Simulation summary

When rhombohedral Pb₂Sn₂MgS₅ [R3m] (at 6 GPa) is calculated with PET-OMAD-S (machine-learned potential), the average volume per atom is 21.3 Å^3/atom. We ran DFT (r2SCAN) on PdPt7Bi2P2 [I4/mmm] and found that its average volume per atom is 18.8 Å^3/atom.